Simulation summary

Within r2SCAN meta-GGA, tetragonal Al<sub>14</sub>Ca<sub>12</sub>O<sub>33</sub> (space group I-4) is found to have a single-crystal elastic constant C16 of -2.4 GPa.
Pt2DySi (space group Pnma) was studied in r2SCAN meta-GGA, where its single-crystal elastic constant C44 equals 50.5 GPa, its single-crystal elastic constant C55 equals 77.8 GPa and its single-crystal elastic constant C66 equals 33.0 GPa.
orthorhombic SnZn<sub>2</sub>SiN<sub>4</sub> (space group Pmn2<sub>1</sub>) was studied in r2SCAN meta-GGA, where its single-crystal elastic constant C44 equals 76.2 GPa, its single-crystal elastic constant C55 equals 79.8 GPa and its single-crystal elastic constant C66 equals 88.7 GPa.
TaNbMo2 (space group Fm-3m) was studied in r2SCAN meta-GGA, where its single-crystal elastic constant C11 equals 396 GPa, its single-crystal elastic constant C12 equals 154 GPa and its single-crystal elastic constant C44 equals 58.6 GPa.
Within r2SCAN meta-GGA, triclinic Hf<sub>2</sub>ON<sub>2</sub> (space group P1) is found to have a single-crystal elastic constant C24 of 0.7 GPa, a single-crystal elastic constant C25 of 1.5 GPa, a single-crystal elastic constant C26 of -7.6 GPa, a single-crystal elastic constant C34 of 0.3 GPa, a single-crystal elastic constant C35 of -1.1 GPa and a single-crystal elastic constant C36 of 7.4 GPa.
CaLaAl3O7 (space group Cmm2) was studied in r2SCAN meta-GGA, where its single-crystal elastic constant C44 equals 47.2 GPa, its single-crystal elastic constant C55 equals 45.2 GPa and its single-crystal elastic constant C66 equals 59.1 GPa.
RhPdSr2O6 (space group C2/m) was studied in r2SCAN meta-GGA, where its single-crystal elastic constant C46 equals -10.0 GPa.
orthorhombic La<sub>3</sub>SrSe<sub>4</sub> (space group Cmmm) was studied in r2SCAN+rVV10, where its single-crystal elastic constant C11 equals 114 GPa, its single-crystal elastic constant C12 equals 17.4 GPa, its single-crystal elastic constant C13 equals 72.2 GPa, its single-crystal elastic constant C22 equals 170 GPa, its single-crystal elastic constant C23 equals 16.5 GPa and its single-crystal elastic constant C33 equals 114 GPa.
Na4(AsO4)(OH) (space group Pnma) was studied in r2SCAN meta-GGA, where its single-crystal elastic constant C44 equals 33.4 GPa, its single-crystal elastic constant C55 equals 23.6 GPa and its single-crystal elastic constant C66 equals 33.4 GPa.
tetragonal BaNi2As2 (space group I4/mmm) was studied in r2SCAN meta-GGA, where its single-crystal elastic constant C11 equals 140 GPa, its single-crystal elastic constant C12 equals 18.4 GPa, its single-crystal elastic constant C13 equals 58.6 GPa, its single-crystal elastic constant C33 equals 85.7 GPa, its single-crystal elastic constant C44 equals 31.4 GPa and its single-crystal elastic constant C66 equals 19.6 GPa.
Within r2SCAN meta-GGA, Ba3Ag2Al9 (space group Immm) is found to have a single-crystal elastic constant C44 of 46.5 GPa, a single-crystal elastic constant C55 of 32.3 GPa and a single-crystal elastic constant C66 of 53.9 GPa.
monoclinic AgAsSeS (space group Pm) was studied in r2SCAN meta-GGA, where its single-crystal elastic constant C11 equals 48.2 GPa, its single-crystal elastic constant C12 equals 33.1 GPa, its single-crystal elastic constant C13 equals 32.6 GPa, its single-crystal elastic constant C22 equals 82.6 GPa, its single-crystal elastic constant C23 equals 34.6 GPa and its single-crystal elastic constant C33 equals 61.5 GPa.